double perovskite MnCoNd₂O₆
functional: r2SCAN+U
upper limit of the phonon spectrum: 656 cm^-1
highest zone-centre LO frequency: 629 cm^-1
DOS-weighted average phonon frequency ωav: 332 cm^-1
TD derived from the average phonon frequency: 637 K
maximum phonon gap width Δω_max: 8 cm^-1
zero-point energy (ZPE): 61.8 meV/atom

In2S5 (Cc)
functional: r2SCAN+rVV10
upper limit of the phonon spectrum: 477 cm^-1
DOS-weighted average phonon frequency ωav: 204 cm^-1
TD derived from the average phonon frequency: 391 K
maximum phonon gap width Δω_max: 83 cm^-1
zero-point energy (ZPE): 37.9 meV/atom
cV(298 K): 0.404 J/(g K)